First-principles data

r²SCAN predicts that BeMn6Nb6Si3As2 in P3, no. 143 has an E(lowest non-FM order) − E(FM) of -35 meV per magnetic atom.